DFT-HSE06 gives the neutral vanadium vacancy (next to 3 C and 3 N) in Nb2VCN2 (space group No. 156) (48 atoms per supercell) a density of states within about 0.4 eV of the Fermi energy of 0.285 states/eV per atom. a dielectric-dependent hybrid + SOC gives β-Al0.75In0.25GaO3/β-Ga2O3, pseudomorphic on β-Ga2O3(−201) a CBO (β-Ga2O3 − β-Al0.75In0.25GaO3) of -0.544 eV, a calculated band gap of β-Al0.75In0.25GaO3 of 5.527 eV and a calculated band gap of β-Ga2O3 of 5.050 eV. DFT-PBEsol gives Nb3Ru4Al (space group No. 123) a cell volume per atom of 14.9 Å^3/atom. HSE06 + SOC predicts that In0.3125Al0.5Ga0.1875N/In0.1875Al0.5Ga0.3125N on GaN(0001) has a CBO (In0.1875Al0.5Ga0.3125N − In0.3125Al0.5Ga0.1875N) of 0.443 eV and a calculated band gap of In0.1875Al0.5Ga0.3125N of 3.369 eV. DFT-r2SCAN gives Tm2Mo2C3 (space group C2/m) a C46 of 10.6 GPa. DFT-r2SCAN predicts that MgB2S4 (space group No. 14) has a distance between the nearest boron and sulfur atoms of 1.91 angstrom and a distance between the nearest magnesium and sulfur atoms of 2.47 angstrom. DFT-r2SCAN gives HfTiMnRu (space group No. 216) a density of states at the Fermi level of 0.69 per eV per atom. PET-OMat-S (machine-learned potential) gives Ta4Co3Ir3Al6 (space group No. 5) a cell volume per atom of 14.7 Å^3/atom. r²SCAN+rVV10 predicts that BaAu2InS4 (space group No. 23) (remark: metallic, and in good metals electrons carry most of the heat) has a Pugh's ductility index (B/G) of 2.99, a longitudinal elastic wave velocity (v_l) of 3.11 km s⁻¹, a transverse speed of sound of 1.50 km s⁻¹, a mean sound velocity v_m of 1.68 km s⁻¹, a Debye temperature of 173 K and a minimal lattice thermal conductivity (k_min) of 0.41 W/(m K). DFT-r2SCAN gives FePd2 (space group No. 164) a density of states at the Fermi level of 0.64 per eV per atom. DFT-r2SCAN predicts that Zr2CoRhAs2 (space group Pm) has an As 4s orbital occupancy per atom of 1.5, an occupied As 4s band center relative to the valence band maximum of -11.49 eV, an As 4p orbital occupancy per atom of 3.8 and an occupied As 4p band center relative to the valence band maximum of -3.67 eV. DFT-r2SCAN predicts that PdAuTeO6 (space group No. 15) (300 K) has a median mean free path of heat-carrying phonons of 53 nm, a median group speed of heat-conducting phonon modes of 2.4 km s⁻¹ and a median lifetime of heat-carrying phonons of 24 ps. DFT-PBEsol predicts that RuPdAs(110) surface (space group No. 216) (thickness t = 12.1 Å) has a surface energy σ of 1.63 J/m^2. DFT-r2SCAN predicts that orthorhombic CaTiO3 (space group Pnma) has a dE_g/dT at 300 K of -0.19 meV/K, a zero-point renormalization of the band gap of -421 meV, a vibrational correction to the energy gap at 300 K including zero-point motion of -427 meV, an E_g(300 K) − E_g(0 K) of -6 meV and an average electronic dielectric constant of 5.60. Experiment gives it an electronic permittivity of 6 (square of refractive index). r²SCAN+rVV10 predicts that La4BiSb2N2 (space group No. 12) has a plasma frequency of 2.24 eV, an rms band velocity at the Fermi level of 5.45 ×10⁵ m/s, a λ × ρ_0 of 55.4 ×10⁻¹⁶ Ω m², a minimum unscreened plasma frequency of 0.31 eV, a maximum plasma frequency of 3.76 eV and a resistivity scaling figure of merit ρλ for the best axis of 19.9 ×10⁻¹⁶ Ω m². HSE06 + SOC gives electrons in Ti2Sn3O10 (space group No. 35) a thermoelectric power (TEP) at 300 K with doping of 1e+18 per cubic centimetre of -519 μV/K, a thermoelectric power (TEP) at 300 K with doping of 1e+19 per cubic centimetre of -323 μV/K, a thermoelectric power (TEP) at 300 K with doping of 1e+20 per cubic centimetre of -141 μV/K and a thermoelectric power (TEP) at 300 K with doping of 1e+21 per cubic centimetre of -39 μV/K.